Computed values

At the r2SCAN level, pyrochlore Lu2Mn2O7 shows a unit cell volume of 939.8 Å³ and a number of formula units Z of 8.

According to LDA, monoclinic Sn3PtSe8 (tin platinum selenide) [C2/m, no. 12] has a unit cell volume (24 atoms) of 571.6 Å³.

At the rVV10 level, orthorhombic Mo-Ru-Co compound Mo3Ru4Co [Cmm2, no. 35] shows a unit cell volume of 233.3 Å³, a number of atoms in the cell of 16 and a volume per atom of 14.58 Å³.

According to r2SCAN, cubic Ba3Rh4Ge4 (barium rhodium germanide) [I-43m, no. 217] has a unit cell volume of 488.8 Å³ and a number of formula units Z of 2.

At the r2SCAN level, rhombohedral Pb2SSe [R-3m, no. 166] shows a unit cell volume (hexagonal axes) of 336.4 Å³, a number of formula units Z of 3 and a volume per atom of 28.03 Å³.

At the r2SCAN level, HfPN3 [C2/c] shows a unit cell volume (40 atoms) of 432.8 Å³.

At the PET-MAD-S 1.6 (machine-learned potential) level, tetragonal Ba2ZrSi2O8 [P4bm, no. 100] shows a unit cell volume of 398.3 Å³ and a number of atoms in the cell of 26.

At the HSE06 level, Cu3O [P-31m] shows a unit cell volume (8 atoms) of 88.20 Å³ and a volume per atom of 11.03 Å³.